First-principles data

Formula; Symmetry; Functional; Result
AlGaLa; C2/m; r2SCAN; "⟨q_Bader⟩(La) 1.26 e; ⟨q_Bader⟩(Ga) -1.57 e; ⟨q_Bader⟩(Al) 0.31 e"
Au6Ge2Bi; C2/m; r2SCAN; "⟨q_Bader⟩(Au) -0.32 e; ⟨q_Bader⟩(Ge) 0.60 e; ⟨q_Bader⟩(Bi) 0.72 e"
Pt7AlSi2; I4/mmm; r2SCAN; "⟨q_Bader⟩(Pt) -0.78 e; ⟨q_Bader⟩(Al) 2.15 e; ⟨q_Bader⟩(Si) 1.66 e"
C6K4N6V; P21/c; r2SCAN; "⟨q_Bader⟩(K) 0.88 e; ⟨q_Bader⟩(V) 1.62 e; ⟨q_Bader⟩(C) 0.67 e; ⟨q_Bader⟩(N) -1.53 e"
Ac2NaS6U; R3; r2SCAN+rVV10; "⟨q_Bader⟩(Na) 0.85 e; ⟨q_Bader⟩(Ac) 2.13 e; ⟨q_Bader⟩(U) 2.18 e; ⟨q_Bader⟩(S) -1.21 e"
Ag6MgZn8; R-3; r2SCAN; "⟨q_Bader⟩(Mg) 1.55 e; ⟨q_Bader⟩(Ag) -0.36 e; ⟨q_Bader⟩(Zn) 0.08 e"
Fe3N2; Pbcm; r2SCAN; "⟨q_Bader⟩(Fe) 1.01 e; ⟨q_Bader⟩(N) -1.52 e"
Ga2SrZn6; P4/mmm; r2SCAN; "⟨q_Bader⟩(Sr) 1.34 e; ⟨q_Bader⟩(Zn) -0.06 e; ⟨q_Bader⟩(Ga) -0.48 e"
Ni2PtSr; R-3m; r2SCAN; "⟨q_Bader⟩(Sr) 1.40 e; ⟨q_Bader⟩(Ni) -0.17 e; ⟨q_Bader⟩(Pt) -1.05 e"
MgNiAs; P4/nmm; r2SCAN; "⟨q_Bader⟩(Mg) 1.62 e; ⟨q_Bader⟩(Ni) -0.27 e; ⟨q_Bader⟩(As) -1.35 e"
ferroelectric potassium dihydrogen phosphate; -; r2SCAN; "⟨q_Bader⟩(K) 0.90 e; ⟨q_Bader⟩(H) 0.67 e; ⟨q_Bader⟩(P) 3.86 e; ⟨q_Bader⟩(O) -1.52 e"
AuCsS2Se; C2/c; r2SCAN+rVV10; "⟨q_Bader⟩(Cs) 0.83 e; ⟨q_Bader⟩(Au) 0.05 e; ⟨q_Bader⟩(Se) 0.07 e; ⟨q_Bader⟩(S) -0.47 e"
AuCsH3Rb; P63/mmc; r2SCAN; "⟨q_Bader⟩(Cs) 0.78 e; ⟨q_Bader⟩(Rb) 0.79 e; ⟨q_Bader⟩(Au) -0.34 e; ⟨q_Bader⟩(H) -0.41 e"
I4NaV; P-1; r2SCAN+U+rVV10; "⟨q_Bader⟩(Na) 0.85 e; ⟨q_Bader⟩(V) 1.43 e; ⟨q_Bader⟩(I) -0.57 e"
C2H6F3NOSi; P21/c; r2SCAN+rVV10; "⟨q_Bader⟩(N) -0.83 e; ⟨q_Bader⟩(H) 0.07 e; ⟨q_Bader⟩(Si) 3.37 e; ⟨q_Bader⟩(C) 0.31 e; ⟨q_Bader⟩(O) -0.99 e; ⟨q_Bader⟩(F) -0.87 e"
Na2Co(CO3)2; P-1; r2SCAN+U; "⟨q_Bader⟩(Na) 0.89 e; ⟨q_Bader⟩(Co) 1.50 e; ⟨q_Bader⟩(C) 2.36 e; ⟨q_Bader⟩(O) -1.33 e"
zircon-type scandium vanadate; I41/amd; r2SCAN; "⟨q_Bader⟩(Sc) 2.18 e; ⟨q_Bader⟩(V) 2.27 e; ⟨q_Bader⟩(O) -1.11 e"
Cr2Mo3V2; C2/m; r2SCAN; "⟨q_Bader⟩(V) 0.59 e; ⟨q_Bader⟩(Mo) -0.34 e; ⟨q_Bader⟩(Cr) -0.09 e"
BaAu4Sn; Cmcm; r2SCAN; "⟨q_Bader⟩(Ba) 1.45 e; ⟨q_Bader⟩(Au) -0.57 e; ⟨q_Bader⟩(Sn) 0.84 e"
Ga2Rb2Se3; C2/m; r2SCAN+rVV10; "⟨q_Bader⟩(Rb) 0.79 e; ⟨q_Bader⟩(Ga) 0.75 e; ⟨q_Bader⟩(Se) -1.02 e"
Cu4Ge4Ti3; Immm; r2SCAN; "⟨q_Bader⟩(Ti) 1.35 e; ⟨q_Bader⟩(Cu) -0.23 e; ⟨q_Bader⟩(Ge) -0.79 e"
VFe5Ni6; C2/m; r2SCAN; "⟨q_Bader⟩(V) 1.03 e; ⟨q_Bader⟩(Fe) 0.27 e; ⟨q_Bader⟩(Ni) -0.40 e"
Fe2SbI8; Cm; r2SCAN+U+rVV10; "⟨q_Bader⟩(Fe) 1.07 e; ⟨q_Bader⟩(Sb) 1.04 e; ⟨q_Bader⟩(I) -0.40 e"
B2Co3U; P6/mmm; r2SCAN; "⟨q_Bader⟩(U) 1.33 e; ⟨q_Bader⟩(Co) -0.15 e; ⟨q_Bader⟩(B) -0.44 e"
AgMg(SO4)2; C2/m; r2SCAN; "⟨q_Bader⟩(Ag) 1.17 e; ⟨q_Bader⟩(Mg) 1.80 e; ⟨q_Bader⟩(S) 4.11 e; ⟨q_Bader⟩(O) -1.40 e"
Rb2TaOCl5; I4mm; r2SCAN+rVV10; "⟨q_Bader⟩(Rb) 0.89 e; ⟨q_Bader⟩(Ta) 2.65 e; ⟨q_Bader⟩(O) -1.02 e; ⟨q_Bader⟩(Cl) -0.68 e"
YSc4Mg15; P4/mmm; r2SCAN; "⟨q_Bader⟩(Y) 0.95 e; ⟨q_Bader⟩(Sc) 0.88 e; ⟨q_Bader⟩(Mg) -0.30 e"
O8PbZr3; I-42m; r2SCAN; "⟨q_Bader⟩(Pb) 2.19 e; ⟨q_Bader⟩(Zr) 2.70 e; ⟨q_Bader⟩(O) -1.29 e"
Cu4ZnS4; I-42m; r2SCAN; "⟨q_Bader⟩(Cu) 0.59 e; ⟨q_Bader⟩(Zn) 0.89 e; ⟨q_Bader⟩(S) -0.81 e"
Zr3Zn3O; Fd-3m; r2SCAN; "⟨q_Bader⟩(Zr) 1.17 e; ⟨q_Bader⟩(Zn) -0.66 e; ⟨q_Bader⟩(O) -1.51 e"
As2PSY4; P2/m; r2SCAN; "⟨q_Bader⟩(Y) 1.82 e; ⟨q_Bader⟩(As) -1.88 e; ⟨q_Bader⟩(P) -1.96 e; ⟨q_Bader⟩(S) -1.57 e"
Fe3Pd4Pt; Pmma; r2SCAN; "⟨q_Bader⟩(Fe) 0.68 e; ⟨q_Bader⟩(Pd) -0.36 e; ⟨q_Bader⟩(Pt) -0.57 e"